## PtAu3 (P4/mmm)
HSE06 results
cell volume (Z = 1): 67.57 Å³
volume per atom: 16.89 Å³

## delafossite ScCuO2 (R-3m)
vdW-DF-cx results
volume of the unit cell (hexagonal axes, Z = 3): 152.4 Å³

## bcc Nb
r2SCAN results
cell volume V: 36.07 Å³
number of atoms in the cell: 2
volume per atom: 18.04 Å³

## BaPtP (P-6m2)
LDA results
conventional cell volume: 69.09 Å³
number of formula units Z: 1
volume per atom: 23.03 Å³

## Ti3Fe5Co4Al4 (P-43m)
r2SCAN results
cell volume V (16 atoms): 188.3 Å³

## Ga3AlPAs3 (Pmm2)
LDA results
unit cell volume: 173.9 Å³
number of atoms in the cell: 8

## Cu2CdSiTe2S2 (C2)
r2SCAN results
unit cell volume (Z = 2): 371.5 Å³
volume per atom: 23.22 Å³

## Nb4VZn (Amm2)
PET-OMAD-S (machine-learned potential) results
volume of the unit cell: 193.8 Å³
number of formula units Z: 2